Simulation summary

* L12 PtNi3 in Pm-3m: DFT (r2SCAN) current spin polarization P (majority minus minority) 27 %
* Co2La in P6/mmm: DFT (r2SCAN) mass density 7.19 g/cm^3, atomisation energy per atom 4.46 eV/atom, total density of states (TDOS) at EF 0.275 per eV per atom
* NbRbF6 in Fm-3m: DFT (r2SCAN) mass density 2.31 g/cm^3, E_compound − E_competing phases 17 meV per atom, atomisation energy per atom 4.94 eV/atom
* 3DMAS at 180 °C: PySCF (B3LYP, small basis) transition-state energy on oxide 0.56 eV, surface reaction energy on oxide -0.73 eV, log10 of the exposure required to coat the hole, in Pa·s 9.33, base-10 logarithm of the coverage fraction on the slower surface -8.66